Crystal, Symmetry, System, Method, Remark, Result
AgAsTeO6, P-31c, "H in an interstitial position, atomic chemical potentials pinned by the products of host decomposition", r2SCAN with HSE06 band edges, further charges may be stable, formation energy with Fermi level at valence band top (charge +1) -0.30 eV; formation energy with Fermi level at valence band top (charge -1) 3.57 eV
zinc-blende GeSi, -, "Gd dopant on a Si site, under the most favorable growth conditions for the defect", r2SCAN with HSE06 band edges, -, formation energy with Fermi level at valence band top (charge -1) 4.16 eV
Cd2GeP4, Pnma, "Se on P's site, site 4c at 0.1 0.25 0.96, in the growth that favours it most", r2SCAN with HSE06 band edges, -, formation energy with Fermi level at valence band top (charge +1) 0.08 eV; formation energy with Fermi level at valence band top (charge 0) 1.32 eV
cubic boron nitride, -, "vacancy on the N sublattice, under the most favorable growth conditions for the defect", r2SCAN with HSE06 band edges, further charges may be stable, formation energy with Fermi level at valence band top (charge +3) -0.52 eV; formation energy with Fermi level at valence band top (charge +2) -0.02 eV; formation energy with Fermi level at valence band top (charge +1) 0.76 eV; formation energy with Fermi level at valence band top (charge 0) 5.41 eV; formation energy with Fermi level at valence band top (charge -1) 10.28 eV; formation energy with Fermi level at valence band top (charge -2) 14.84 eV
half-Heusler RhZrSb, -, "Te dopant on a Sb site, under the most favorable growth conditions for the defect", r2SCAN with HSE06 band edges, further charges may be stable, formation energy with Fermi level at valence band top (charge +1) -0.94 eV; formation energy with Fermi level at valence band top (charge 0) 0.55 eV
Ga3AlN4, P-43m, "Mg on Ga's site, in the growth that favours it most", r2SCAN with HSE06 band edges, further charges may be stable, formation energy with Fermi level at valence band top (charge 0) 2.12 eV; formation energy with Fermi level at valence band top (charge -1) 2.78 eV
CuGePS, R3m, "vacancy on the P sublattice, under the most favorable growth conditions for the defect", r2SCAN with HSE06 band edges, further charges may be stable, formation energy with Fermi level at valence band top (charge -3) 3.19 eV
GaCdAsS, R3m, "N dopant on a S site, under the most favorable growth conditions for the defect", r2SCAN with HSE06 band edges, -, formation energy with Fermi level at valence band top (charge 0) 2.44 eV; formation energy with Fermi level at valence band top (charge -1) 2.48 eV
tungsten sulfoselenide (WSeS), P-6m2, "Se antisite on the S site, under the most favorable growth conditions for the defect", r2SCAN+rVV10 with HSE06 band edges, -, formation energy with Fermi level at valence band top (charge 0) -0.05 eV; formation energy with Fermi level at valence band top (charge -1) 1.77 eV
Cd3HgSe4, P-43m, "Li dopant on a Cd site, under the most favorable growth conditions for the defect", r2SCAN+rVV10 with HSE06 band edges, further charges may be stable, formation energy with Fermi level at valence band top (charge +1) 0.87 eV; formation energy with Fermi level at valence band top (charge -1) 0.98 eV
In3Sc2YSe6, C2/m, "In antisite on the Y site, under the most favorable growth conditions for the defect", r2SCAN+rVV10 with HSE06 band edges, further charges may be stable, formation energy with Fermi level at valence band top (charge 0) 0.51 eV; formation energy with Fermi level at valence band top (charge -1) 0.63 eV; formation energy with Fermi level at valence band top (charge -2) 0.75 eV
chalcopyrite copper gallium sulfide, I-42d, "Mg dopant on a Ga site, under the most favorable growth conditions for the defect", r2SCAN with HSE06 band edges, -, formation energy with Fermi level at valence band top (charge 0) 0.97 eV; formation energy with Fermi level at valence band top (charge -1) 1.06 eV
Ba4La3F17, P1, "interstitial H, in the growth that favours it most", r2SCAN with HSE06 band edges, further charges may be stable, formation energy with Fermi level at valence band top (charge +1) -2.65 eV; formation energy with Fermi level at valence band top (charge -1) 6.79 eV
Zn4P6N12S, I-43m, "O dopant on a N site, atomic chemical potentials pinned by the products of host decomposition", r2SCAN with HSE06 band edges, -, formation energy with Fermi level at valence band top (charge +1) -1.92 eV; formation energy with Fermi level at valence band top (charge 0) 2.68 eV; formation energy with Fermi level at valence band top (charge -1) 6.22 eV
YSrF5, C2/c, "Mn dopant on an Y site, under the most favorable growth conditions for the defect", r2SCAN with HSE06 band edges, -, formation energy with Fermi level at valence band top (charge +3) -3.17 eV; formation energy with Fermi level at valence band top (charge +1) -2.01 eV; formation energy with Fermi level at valence band top (charge -1) 4.89 eV; formation energy with Fermi level at valence band top (charge -2) 14.31 eV
ZrSr2O4, Pbam, "vacancy on the Sr sublattice, under the most favorable growth conditions for the defect", r2SCAN with HSE06 band edges, -, formation energy with Fermi level at valence band top (charge +4) 1.61 eV; formation energy with Fermi level at valence band top (charge +2) 2.18 eV; formation energy with Fermi level at valence band top (charge +1) 2.93 eV; formation energy with Fermi level at valence band top (charge -1) 4.69 eV; formation energy with Fermi level at valence band top (charge -2) 5.85 eV
calcium magnesium pyrophosphate (CaMgP2O7), P-1, "N dopant on an O site, most favourable growth environment for this defect, position 2i, (x, y, z) = (0.22, 0.89, 0.02)", r2SCAN with HSE06 band edges, -, formation energy with Fermi level at valence band top (charge +1) 1.42 eV; formation energy with Fermi level at valence band top (charge 0) 2.08 eV; formation energy with Fermi level at valence band top (charge -1) 4.47 eV
SnSiSe3, P2_1/c, "native Si interstitial, under the most favorable growth conditions for the defect", r2SCAN+rVV10 with HSE06 band edges, further charges may be stable, formation energy with Fermi level at valence band top (charge +2) 0.15 eV; formation energy with Fermi level at valence band top (charge +1) 1.23 eV; formation energy with Fermi level at valence band top (charge 0) 1.89 eV
ekanite (ThCa2Si8O20), -, "H in an interstitial position, under the most favorable growth conditions for the defect", r2SCAN with HSE06 band edges, -, formation energy with Fermi level at valence band top (charge +1) -2.18 eV; formation energy with Fermi level at valence band top (charge 0) 2.95 eV; formation energy with Fermi level at valence band top (charge -1) 6.94 eV
Na2CaP2S6·8H2O, C2/c, "vacancy on the O sublattice, Wyckoff site 8f, x = 0.18, y = 0.17, z = 0.82, chemical potentials fixed by the decomposition phases", r2SCAN+rVV10 with HSE06 band edges, further charges may be stable, formation energy with Fermi level at valence band top (charge +2) -1.21 eV; formation energy with Fermi level at valence band top (charge +1) 0.27 eV; formation energy with Fermi level at valence band top (charge 0) 0.43 eV
Nb3AgO8, Ibam, "Sr dopant on an Ag site, atomic chemical potentials pinned by the products of host decomposition", r2SCAN with HSE06 band edges, further charges may be stable, formation energy with Fermi level at valence band top (charge +1) -1.24 eV; formation energy with Fermi level at valence band top (charge 0) 1.79 eV
Hf3O3N2, Cm, "C dopant on a N site, 2a (0.56, 0, 0.36), allowed μi giving the lowest defect ΔHf", r2SCAN with HSE06 band edges, further charges may be stable, formation energy with Fermi level at valence band top (charge +1) 2.07 eV; formation energy with Fermi level at valence band top (charge 0) 3.15 eV; formation energy with Fermi level at valence band top (charge -1) 4.67 eV
AlAuSe2, Ibam, "vacancy on the Au sublattice, under the most favorable growth conditions for the defect", r2SCAN+rVV10 with HSE06 band edges, -, formation energy with Fermi level at valence band top (charge 0) 0.67 eV; formation energy with Fermi level at valence band top (charge -1) 0.74 eV
MgB2C2, Cmce, "C antisite on the B site, Wyckoff position 8e (0.25, 0.09, 0.25), at the chemical potential limit most favorable to the defect", r2SCAN with HSE06 band edges, -, formation energy with Fermi level at valence band top (charge +1) -0.64 eV; formation energy with Fermi level at valence band top (charge 0) 0.93 eV